DFT results

La₂Be₂TiO₇ in C2/c, No. 15 was studied in r2SCAN, where its conventional cell volume (Z = 4) equals 542.9 Å³. Within r2SCAN, KEu(SeO₃)₂ in C2/c, No. 15 is found to have a unit cell volume (40 atoms) of 650.4 Å³. Within r2SCAN, BiTiO₃ in R3̄c, No. 167 is found to have a volume of the unit cell (hexagonal axes, 30 atoms) of 362.9 Å³. HfZrO4 in P21/m was studied in SevenNet-l3i5 (machine-learned potential), where its cell volume equals 138.1 Å³ and its number of atoms in the cell equals 12. Within r²SCAN+U, MnAs₂O₆ in P3̄1m, No. 162 is found to have a volume of the unit cell (9 atoms) of 94.41 Å³. PZT 50/50 in Pmm2, No. 25 was studied in MACE-MPA-0 (machine-learned potential) (remark: doubtful: it relaxed to a cell whose proportions differ from the given one's by over 8%), where its unit cell volume equals 147.3 Å³ and its number of atoms in the cell equals 10. Within r2SCAN, Sr₂CaMoO₆ in C2/m, No. 12 is found to have a unit cell volume (Z = 2) of 276.4 Å³ and a volume per atom of 13.82 Å³. Within MACE-MPA-0 (machine-learned potential), Hf₄ZrVN₄ in Cm, No. 8 is found to have a conventional cell volume (Z = 2) of 269.8 Å³. Ca₃Nb₃Ir₆Al₂Zn in F222, No. 22 was studied in PBEsol, where its unit-cell volume (60 atoms) equals 1133 Å³ and its volume per atom equals 18.88 Å³. RbCuPuTe₃ in Cmcm, No. 63 was studied in r²SCAN+rVV10, where its conventional cell volume equals 788.2 Å³, its number of formula units Z equals 4 and its volume per atom equals 32.84 Å³. Within PBEsol, NaTlFe2O4 in C2 is found to have a cell volume V (16 atoms) of 280.3 Å³ and a volume per atom of 17.52 Å³. AgInS2 in P42/m was studied in PBE, where its unit cell volume equals 295.0 Å³, its number of formula units Z equals 2 and its volume per atom equals 36.88 Å³. Within PBE, CaPbRu₂O₆ in I4̄2m, No. 121 is found to have a volume of the unit cell (20 atoms) of 243.4 Å³. Ca₂RuNbO₇ in Ima2, No. 46 was studied in r2SCAN, where its unit-cell volume (Z = 4) equals 554.0 Å³. Within PBE+U, MnSe₂O₆ in P2₁/c, No. 14 is found to have a volume of the unit cell of 265.3 Å³ and a number of atoms in the cell of 18. Within r2SCAN, Y₄Pd₂CuAu in I4/mmm, No. 139 is found to have a unit cell volume (Z = 2) of 347.4 Å³. Rb₃MnH₆ in Fm3̄m, No. 225 was studied in BLYP, where its volume of the conventional unit cell (Z = 4) equals 712.6 Å³ and its volume per atom equals 17.81 Å³. Within PET-OMAD-S (machine-learned potential), Ga₃AsTe₃ in R3m, No. 160 is found to have a unit cell volume (hexagonal axes) of 557.5 Å³ and a number of formula units Z of 3. Within r²SCAN+rVV10, B2 rubidium chloride is found to have a unit cell volume (Z = 1) of 58.68 Å³. Within MACE-MPA-0 (machine-learned potential), NiPdGeSi in Pm, No. 6 is found to have a unit cell volume of 114.0 Å³ and a number of atoms in the cell of 8. AuP2 in P21/c was studied in r2SCAN, where its unit cell volume equals 229.8 Å³ and its number of atoms in the cell equals 12. Within HSE06, Mg2ZnN2 in Pnnm is found to have a cell volume V of 129.9 Å³, a number of formula units Z of 2 and a volume per atom of 12.99 Å³. BaAgCl₆ in R3̄m, No. 166 was studied in PBEsol, where its volume of the conventional unit cell (hexagonal axes) equals 600.6 Å³ and its number of atoms in the cell equals 24. Pb₂GeSi in I2₁2₁2₁, No. 24 was studied in r2SCAN, where its unit cell volume (16 atoms) equals 486.7 Å³ and its volume per atom equals 30.42 Å³.